* Sr2GaMoO5N (Cc): r2SCAN magnetic moment 0.00 μB per formula unit